First-principles data

[r²SCAN+rVV10] NNb2Se2 (P63mc): net moment m per formula unit = 0.00 μB
[r²SCANh] Mg7Al2O10 (P-1): net magnetic moment = 0.00 μB per formula unit
[r2SCAN] Co3Fe4Ni (P4/mmm): magnetic moment = 18.37 μB/formula unit
[r²SCAN+rVV10] LiOH·H2O (Pm): total spin moment per formula unit = 0.00 μB
[r2SCAN] BaMg2N4W (P3121): magnetic moment = 0.00 μB/formula unit
[r²SCAN+U] silver orthovanadate (Ag3VO4) (P-43n): net moment m per formula unit = 0.00 μB
[PBE] HgMn2Sn2 (Cmce): net moment per formula unit = 0.00 μB
[r²SCAN+U] iron(III) phosphite (Fe2(HPO3)3) (P63/m): magnetic moment per formula unit = 0.00 μB
[TPSS] lithium manganese(III) oxide (LiMnO2) (R3m) (remark: not the ground state): magnetic moment per formula unit = 4.01 μB
[r2SCAN] thallium hexafluoroaluminate (Tl3AlF6) (Fm-3m): net moment per formula unit = 0.00 μB
[HSE06] Cd2O3Tl2 (P21/c): total magnetic moment = 0.00 μB per formula unit
[PBEsol] VMoWS4 (Cm) (remark: not the ground state): net moment = 1.56 μB/formula unit
[r²SCAN+rVV10] TaTe6V2 (C2/m): magnetic moment = 3.52 μB per formula unit
[HISS] FOPr (P4/nmm) (remark: another spin order may be lower): total spin moment = 2.00 μB/formula unit
[r²SCAN+U] LiCrSnCl6 (P-31c): magnetic moment = 0.00 μB/formula unit
[r2SCAN] HgLa3Li3Tl2 (P-62m): total spin moment per formula unit = 1.62 μB
[vdW-DF2] MgMn2Cl6 (C2/m) (remark: not the ground state): net moment per formula unit = 10.00 μB
[PBEsol] Co3F8Zn (P2/m) (remark: another spin order may be lower): total magnetic moment = 9.0 μB/formula unit
[r²SCAN+rVV10] RbTlPuCl6 (P-31c): total spin moment = 4.00 μB per formula unit
[r2SCAN] PmSn3U (Immm) (remark: 4f moments left out): magnetic moment = 0.00 μB/formula unit
[r2SCAN] Se3TeZr3 (P63/m): net moment per formula unit = 0.00 μB
[r²SCAN+U] spinel-type AlFe2O4: net magnetic moment = 0.00 μB/formula unit
[r2SCAN] Na4CoAl2O6 (Pnnm) (remark: another spin order may be lower): total magnetic moment per formula unit = 3.00 μB
[PBE] Ga6U4Zn7 (Im-3m): total spin moment = 0.00 μB/formula unit